Computed values

Crystal; Space group; Method; Spin moment at the Nb site [Bohr magnetons]
A15 Nb3Al; Pm-3n; revPBE; 0.00